{"compound": "Mg2CuScS4", "space_group": "I-42m, no. 121", "method": "DFT (PBEsol)", "unit cell volume (16 atoms) [Å³]": 343.6}
{"compound": "GaCl3", "space_group": "C2/m, no. 12", "method": "r2SCANh", "unit cell volume (16 atoms) [Å³]": 497.1}
{"compound": "MgO", "space_group": "F-43m", "method": "PET-MAD-S 1.6 (machine-learned potential)", "unit cell volume [Å³]": 95.23, "number of formula units Z": 4}
{"compound": "Ti8ZnC4", "space_group": "I4/m, no. 87", "method": "DFT (r2SCAN)", "unit cell volume [Å³]": 348.4, "number of atoms in the cell": 26}
{"compound": "Ta3Al", "space_group": "P4/mmm, no. 123", "method": "DFT (PBEsol)", "unit cell volume [Å³]": 68.29, "number of formula units Z": 1}
{"compound": "Ba2Ge3Si", "space_group": "P-6m2, no. 187", "method": "AM05", "unit cell volume [Å³]": 163.0, "number of formula units Z": 1}
{"compound": "PbZn5SeTe5", "space_group": "P3m1, no. 156", "method": "MACE-MPA-0 (machine-learned potential)", "unit cell volume [Å³]": 375.0, "number of atoms in the cell": 12}
{"compound": "BiSbO3", "space_group": "C2", "method": "r2SCAN+rVV10", "unit cell volume (Z = 4) [Å³]": 331.4}
{"compound": "V8N", "space_group": "P4_2/mnm, no. 136", "method": "DFT (r2SCAN)", "unit cell volume [Å³]": 222.7, "number of atoms in the cell": 18}
{"compound": "Ti5W2Os5Si6", "space_group": "P1, no. 1", "method": "DFT (PBE)", "unit cell volume (18 atoms) [Å³]": 261.0}
{"compound": "AuGaI4", "space_group": "I-4, no. 82", "method": "SOGGA", "unit cell volume (12 atoms) [Å³]": 437.4}
{"compound": "K3NaH4", "space_group": "Pm-3m, no. 221", "method": "r2SCAN+D3(BJ)", "unit cell volume [Å³]": 159.6, "number of formula units Z": 1}
{"compound": "Pd3Al", "space_group": "I4/mmm, no. 139", "method": "MS-PBEl", "unit cell volume [Å³]": 115.8, "number of atoms in the cell": 8}
{"compound": "MgCd2Zn3Se6", "space_group": "Cm, no. 8", "method": "DFT (PBEsol)", "unit cell volume [Å³]": 595.6, "number of formula units Z": 2, "volume per atom [Å³]": 24.82}
{"compound": "In2AlSb3", "space_group": "P3m1, no. 156", "method": "PET-MAD-S 1.6 (machine-learned potential)", "unit cell volume (Z = 2) [Å³]": 396.8}
{"compound": "ZnSe", "space_group": "R3m, no. 160", "method": "BLYP", "unit cell volume (hexagonal axes) [Å³]": 600.8, "number of atoms in the cell": 24}